According to r2SCAN, hexagonal Th6CoTl2 intermetallic [P-62m, no. 189] has an E_above_hull of 0.0 meV per atom, an E_coh of 5.12 eV/atom, a density of states at the Fermi level of 1.06 per eV per atom, a bare electronic specific heat coefficient γ of 22.41 mJ/(mol K²), a mass per unit volume of 11.98 g/cm^3 and a formation enthalpy with spin-orbit coupling of -0.207 eV/atom. According to r2SCAN, rhombohedral La2Rh3Al intermetallic [R-3m, no. 166] has an E_above_hull of 39 meV per atom, an E_coh of 5.52 eV/atom, a density of states at the Fermi level of 0.37 per eV per atom, a bare electronic specific heat coefficient γ of 5.22 mJ/(mol K²) and a mass per unit volume of 8.86 g/cm^3. At the PBEsol+DMFT level, orthorhombic nickel silver oxide NiAg3O6 [Cmmm, no. 65] shows a γel of 3.17 mJ/(mol K²). According to r2SCAN, TiMnPt2 [Pmmm] has an E_above_hull of 14 meV per atom, an E_coh of 5.69 eV/atom, a density of states at the Fermi level of 0.65 per eV per atom, a bare electronic specific heat coefficient γ of 6.08 mJ/(mol K²), a mass per unit volume of 13.69 g/cm^3 and a formation enthalpy with spin-orbit coupling of -0.854 eV/atom. At the r2SCAN level, tetragonal cesium barium manganese hydride CsBa2Mn2H11 [I4/mmm, no. 139] shows an E_above_hull of 35 meV per atom, an E_coh of 2.62 eV/atom, a density of states at the Fermi level of 0.09 per eV per atom, a bare electronic specific heat coefficient γ of 3.5 mJ/(mol K²) and a mass per unit volume of 3.46 g/cm^3. According to r2SCAN, Ba2CuO2Cl [R-3m] has a S_vib at 50 K of 31.2 J/(mol K), a S_vib at 100 K of 81.0 J/(mol K), a S_vib at 200 K of 155.4 J/(mol K), a S_vib at 298 K of 207.0 J/(mol K), a S_vib at 600 K of 304.8 J/(mol K) and a S_vib at 1000 K of 379.8 J/(mol K). According to r2SCAN, cubic samarium indium nitride Sm3InN [Pm-3m, no. 221] has a density of states at the Fermi level of 0.36 per eV per atom, a bare electronic specific heat coefficient γ of 4.20 mJ/(mol K²) and a mass per unit volume of 8.01 g/cm^3. According to r2SCAN, orthorhombic IrInSn3 intermetallic [Pmma, no. 51] has an E_above_hull of 116 meV per atom, an E_coh of 3.98 eV/atom, a density of states at the Fermi level of 0.44 per eV per atom, a bare electronic specific heat coefficient γ of 5.15 mJ/(mol K²), a mass per unit volume of 9.01 g/cm^3 and a formation enthalpy with spin-orbit coupling of -0.109 eV/atom. According to r2SCAN+rVV10, a-Si0.61Ba0.39O1.61 (remark: a learned potential made the glass) has a vibrational contribution to the entropy at room temperature of 2.43 k_B per atom and a zero-point vibrational energy (ZPVE) of 84.4 meV per atom. At the r2SCAN level, tetragonal Zr4FeRh3 intermetallic [P4/mmm, no. 123] shows an E_above_hull of 59 meV per atom, an E_coh of 6.10 eV/atom, a density of states at the Fermi level of 0.66 per eV per atom, a bare electronic specific heat coefficient γ of 12.40 mJ/(mol K²) and a mass per unit volume of 8.70 g/cm^3. According to r2SCAN, rhombohedral CuGeO3 [R-3, no. 148] has a heat capacity Cv at 50 K of 16.5 J/(mol K), a heat capacity Cv at 100 K of 40.5 J/(mol K), a heat capacity Cv at 200 K of 72.0 J/(mol K), a heat capacity Cv at 298 K of 90.5 J/(mol K), a heat capacity Cv at 600 K of 113.0 J/(mol K) and a heat capacity Cv at 1000 K of 120.0 J/(mol K). At the r2SCAN level, tetragonal Ru4PdGa5 intermetallic [P4/mmm, no. 123] shows an E_above_hull of 23 meV per atom, an E_coh of 4.75 eV/atom, a density of states at the Fermi level of 0.61 per eV per atom, a bare electronic specific heat coefficient γ of 14.3 mJ/(mol K²) and a mass per unit volume of 10.45 g/cm^3. According to r2SCAN, orthorhombic LaZnAl2 intermetallic [Pnma, no. 62] has an E_above_hull of 73 meV per atom, an E_coh of 3.59 eV/atom, a density of states at the Fermi level of 0.48 per eV per atom, a bare electronic specific heat coefficient γ of 4.56 mJ/(mol K²) and a mass per unit volume of 4.81 g/cm^3. At the r2SCAN level, Rb2PdC2 [P-3m1] shows a S_vib at 50 K of 39.5 J/(mol K), a S_vib at 100 K of 83.5 J/(mol K), a S_vib at 200 K of 143.0 J/(mol K), a S_vib at 298 K of 183.5 J/(mol K), a S_vib at 600 K of 260.5 J/(mol K) and a S_vib at 1000 K of 321.0 J/(mol K). At the r2SCAN level, Ti6ZnTe2 [P-62m] shows an E_above_hull of 33 meV per atom, an E_coh of 4.21 eV/atom, a density of states at the Fermi level of 0.46 per eV per atom, a bare electronic specific heat coefficient γ of 9.81 mJ/(mol K²), a mass per unit volume of 6.26 g/cm^3 and a formation enthalpy with spin-orbit coupling of -0.416 eV/atom. According to PET-OMAD-S (machine-learned potential), L12 VRh3 has a lowest zone-centre optic mode frequency (negative when imaginary) of 137.4 1/cm, a mean coefficient of linear thermal expansion at room temperature of 8.741 ×10⁻⁶ K⁻¹, a Grüneisen γ(300 K) of 2.390, an isobaric heat capacity Cp at room temperature of 95.04 J/(mol K) and an absolute entropy at 298.15 K of 118.40 J/(mol K). At the r2SCAN level, GaAlN2 [I-42d] shows a S_vib at 50 K of 1.2 J/(mol K), a S_vib at 100 K of 8.4 J/(mol K), a S_vib at 200 K of 29.6 J/(mol K), a S_vib at 298 K of 51.6 J/(mol K), a S_vib at 600 K of 106.0 J/(mol K) and a S_vib at 1000 K of 153.2 J/(mol K). At the r2SCAN level, tetragonal Sc3MgPt4 intermetallic [P4/mmm, no. 123] shows an E_above_hull of 11 meV per atom, an E_coh of 5.78 eV/atom, a density of states at the Fermi level of 0.49 per eV per atom, a bare electronic specific heat coefficient γ of 9.20 mJ/(mol K²), a mass per unit volume of 11.34 g/cm^3 and a formation enthalpy with spin-orbit coupling of -1.188 eV/atom. According to PBEsol+DMFT, monoclinic lanthanum molybdenum carbide La2Mo2C3 [C2/m, no. 12] has a γel of 4.928 mJ/(mol K²). At the PBEsol+DMFT level, hexagonal tungsten iron phosphide W2Fe3P [P63/mmc, no. 194] shows a γel of 28.134 mJ/(mol K²). According to r2SCAN, Nb2Pd9Te [P4/mmm] has an E_above_hull of 50 meV per atom, an E_coh of 4.69 eV/atom, a density of states at the Fermi level of 0.33 per eV per atom, a bare electronic specific heat coefficient γ of 9.2 mJ/(mol K²), a mass per unit volume of 11.02 g/cm^3 and a formation enthalpy with spin-orbit coupling of -0.346 eV/atom. At the r2SCAN level, hexagonal CaLaPd6 intermetallic [P-6m2, no. 187] shows an E_above_hull of 63 meV per atom, an E_coh of 4.47 eV/atom, a density of states at the Fermi level of 0.35 per eV per atom, a bare electronic specific heat coefficient γ of 6.48 mJ/(mol K²) and a mass per unit volume of 9.40 g/cm^3. According to PET-MAD, harmonic, on a structure that the potential relaxed and DFT didn't, trigonal W2CuSn intermetallic [P3, no. 143] has an edge ratio ν_high/ν_low of the lowest-lying vibrational band gap predicted by an ML potential (1 for a gapless spectrum) of 1.05, an EZP (ML potential) of 26.3 meV per atom and a MLIP vibrational entropy S_vib at 298 K of 149.2 J/(mol K). According to r2SCAN, Y2TiFeSi2 [P-4m2] has an E_above_hull of 55 meV per atom, an E_coh of 5.14 eV/atom, a density of states at the Fermi level of 0.61 per eV per atom, a bare electronic specific heat coefficient γ of 8.64 mJ/(mol K²) and a mass per unit volume of 4.81 g/cm^3. At the a learned potential, quasi-harmonic to first order, at constant pressure, on a structure that the potential relaxed and DFT didn't level, cubic K3Na9Bi4 intermetallic [Pm-3m, no. 221] shows a heat capacity at constant pressure at 300 K by a learned potential of 418 J/(mol K). According to PBEsol+DMFT, rhombohedral hafnium molybdenum nitride Hf3MoN3 [R3m, no. 160] (at 3 GPa) has a γel of 12.404 mJ/(mol K²). At the PBEsol+DMFT level, cubic iron silicide FeSi [Pm-3m, no. 221] shows a γel of 1.784 mJ/(mol K²). Experiment gives FeSi (cubic, P213) a Sommerfeld coefficient of 5.1 mJ/(mol K²) (linear term below 0.1 K, from defect-induced carriers). According to r2SCAN, harmonic, orthorhombic magnesium rhenium nitride MgRe2N4 [Pbcn, no. 60] has an ω_upper/ω_lower of the lowest phonon gap (r2SCAN, 1 if none) of 1.09, a zero-point energy (r2SCAN) of 85.6 meV per atom and a S_vib(298 K, r2SCAN) of 99.4 J/(mol K). At the r2SCAN level, orthorhombic titanium boride Ti2B3 [Cmcm, no. 63] shows a S_vib at 50 K of 0.5 J/(mol K), a S_vib at 100 K of 5.0 J/(mol K), a S_vib at 200 K of 28.0 J/(mol K), a S_vib at 298 K of 54.0 J/(mol K), a S_vib at 600 K of 121.0 J/(mol K) and a S_vib at 1000 K of 179.5 J/(mol K). According to r2SCAN, orthorhombic La2Mg4PdAg intermetallic [Amm2, no. 38] has an E_above_hull of 2 meV per atom, an E_coh of 3.10 eV/atom, a density of states at the Fermi level of 0.50 per eV per atom, a bare electronic specific heat coefficient γ of 9.52 mJ/(mol K²) and a mass per unit volume of 4.98 g/cm^3. At the PBEsol+DMFT level, tetragonal Rh4Ni intermetallic [I4/m, no. 87] shows a γel of 22.660 mJ/(mol K²). At the PBEsol+DMFT level, hexagonal titanium carbide TiC [P-6m2, no. 187] shows a γel of 0.678 mJ/(mol K²). As measured, TiC (B1 (NaCl type), Fm-3m) has a Sommerfeld coefficient of 0.51 mJ/(mol K²).